When La2Pd5Ga5 (Pmmm) is calculated with r2SCAN, the shortest Pd–Ga distance is 2.61 angstrom and the shortest La–Pd distance is 2.96 angstrom.

We ran r2SCAN on La5GeSi2 (I4/mcm) and found that its d_NN(Si–Si) is 2.54 angstrom, its shortest La–Si distance is 3.16 angstrom and its shortest La–Ge distance is 3.30 angstrom.

We ran r2SCAN on Ca2Co3Ir2B4 (Fmmm) and found that its shortest Co–B distance is 2.01 angstrom, its shortest Ir–B distance is 2.17 angstrom and its shortest Ca–B distance is 2.78 angstrom.

We ran r2SCAN on Ti2Mo2Ru (I4/mmm) and found that its d_NN(Mo–Mo) is 2.65 angstrom and its shortest Ti–Ru distance is 2.67 angstrom.

We ran r2SCAN on La2Ir3ZnSn4 (P-4m2) and found that its shortest Ir–Sn distance is 2.59 angstrom, its shortest Zn–Sn distance is 2.69 angstrom and its shortest La–Sn distance is 3.46 angstrom.

We ran r2SCAN on SrPdZn2 (R-3m) and found that its shortest Pd–Zn distance is 2.57 angstrom and its shortest Sr–Zn distance is 3.16 angstrom.

When Hf3Au4Ge2 (P-62m) is calculated with r2SCAN, the shortest Au–Ge distance is 2.55 angstrom, the d_NN(Au–Au) is 2.75 angstrom and the shortest Hf–Au distance is 2.82 angstrom.

When NbSnSb (Fmmm) is calculated with r2SCAN, the d_NN(Nb–Nb) is 2.86 angstrom, the d_NN(Sn–Sn) is 2.91 angstrom and the shortest Nb–Sb distance is 2.93 angstrom.

We ran r2SCAN+U on ZnFe2O4 (P3m1) and found that its shortest Fe–O distance is 1.90 angstrom and its shortest Zn–O distance is 1.95 angstrom.

When TlSn2VCl8 (P-1) is calculated with r2SCAN+U+rVV10, the shortest V–Cl distance is 2.35 angstrom, the shortest Sn–Cl distance is 2.61 angstrom and the shortest Tl–Cl distance is 3.14 angstrom.

We ran r2SCAN on RbAgH2 (I-42d) and found that its shortest Ag–H distance is 1.85 angstrom and its shortest Rb–H distance is 3.02 angstrom.

When CsH2PO4 (P2_1/c) is calculated with r2SCAN, the shortest H–O distance is 1.00 angstrom, the shortest P–O distance is 1.50 angstrom and the shortest Cs–O distance is 3.12 angstrom.

We ran r2SCAN+rVV10 on C16H14 (P2_1) and found that its shortest C–H distance is 1.08 angstrom and its d_NN(C–C) is 1.34 angstrom.

We ran r2SCAN on Sr2TiRuO6 (Fm-3m) and found that its shortest Ti–O distance is 1.95 angstrom, its shortest Ru–O distance is 1.97 angstrom and its shortest Sr–O distance is 2.77 angstrom.

When LaEu4O5 (I4/mmm) is calculated with r2SCAN, the shortest Eu–O distance is 2.49 angstrom and the shortest La–O distance is 2.53 angstrom.

We ran r2SCAN on Ti3Cu2Zn (P2/m) and found that its shortest Ti–Cu distance is 2.64 angstrom and its shortest Cu–Zn distance is 2.67 angstrom.